Calculated properties

* tetragonal Fe2 Ge2 Y1 [I4/mmm]: DFT-HSE06 magnetic moment 1.1 μB/atom
* monoclinic C2HCl5 [P2_1/c]: r2SCAN+rVV10 magnetic moment 0.0 μB/atom
* CaCu2ZnO4 [P42/mmc]: DFT-r2SCAN magnetic moment 0.0 μB/atom
* rhombohedral Cl12 Cu6 K1 [R-3]: r2SCAN+U+rVV10 magnetic moment 0.3 μB/atom
* UWC2 [Pnma]: DFT-r2SCAN magnetic moment 0.0 μB/atom
* monoclinic Ge2 Ti8 V1 [C2/m]: DFT-r2SCAN magnetic moment 0.0 μB/atom
* triclinic F1 O5 V3 [P-1]: r2SCAN+U magnetic moment 0.0 μB/atom
* Fe2TiO4 [Imma]: AM05 magnetic moment 0.0 μB/atom [experimental value: Fe2TiO4 (spinel, Fd-3m): saturation moment per atom 0.0514 μB]
* orthorhombic Al1 Be1 Cr1 Se4 [Imma]: DFT-r2SCAN magnetic moment 0.0 μB/atom
* rhombohedral F6 Mo1 Zn1 [R-3]: DFT-PBEsol magnetic moment 0.2 μB/atom
* monoclinic Mn5 O12 Si1 [C2/m]: r2SCAN+U (remark: the magnetic order is undecided) magnetic moment 0.2 μB/atom
* Re3N [P63/mmc]: DFT-r2SCAN magnetic moment 0.0 μB/atom
* B2 ZrCo: DFT-PBEsol magnetic moment 0.1 μB/atom
* monoclinic Ag2 Mg1 Mn1 O4 [P2/m], (001) plane strained biaxially by -2.25%, remaining dimensions unchanged: DFT-PBEsol magnetic moment 0.4 μB/atom
* hexagonal Ac1 Zr35 [P-6m2]: DFT-r2SCAN magnetic moment 0.0 μB/atom
* Zr2FeNi9 [P4/mmm]: DFT (LDA) magnetic moment 0.4 μB/atom